BiLa6Sb2Se3 in C2/m, monoclinic was studied in r²SCAN+rVV10, where its resistivity times mean free path along worst axis equals 27.7 ×10⁻¹⁶ Ω m².
Within HSE06+SOC, free holes in BaGaBO3F2 in P63/m, hexagonal is found to have a Seebeck coefficient at 600 K (doping 1e+18 per cm³) of 819 μV/K, a Seebeck coefficient at 600 K (doping 1e+19 per cm³) of 621 μV/K, a Seebeck coefficient at 600 K (doping 1e+20 per cm³) of 422 μV/K and a Seebeck coefficient at 600 K (doping 1e+21 per cm³) of 223 μV/K.